orthorhombic Y5Sb3 (Pnma, orthorhombic) was studied in r2SCAN+rVV10, where its volume of the unit cell (Z = 4) equals 895.0 Å³ and its volume per atom equals 27.97 Å³.

trigonal Al8P4As3Sb (P3m1, trigonal) was studied in r2SCAN+rVV10, where its volume of the unit cell equals 356.4 Å³ and its number of formula units Z equals 1.